TaMnBa₂S₆ (space group Fm3̄m, no. 225) | DFT (r2SCAN) | energy above the convex hull 77 meV per atom | cohesive energy per atom 4.89 eV per atom | density of states at the Fermi energy 0.35 per eV per atom | Sommerfeld constant without mass enhancement 8.2 mJ/(mol K²) | theoretical density 5.10 g/cm³ | DFT+SOC formation energy -1.586 eV per atom
Al₂FeLa₆ (space group P6̄2m, no. 189) | DFT (r2SCAN) | energy above the convex hull 94 meV per atom | cohesive energy per atom 4.07 eV per atom | density of states at the Fermi energy 0.67 per eV per atom | Sommerfeld constant without mass enhancement 14.13 mJ/(mol K²) | theoretical density 5.70 g/cm³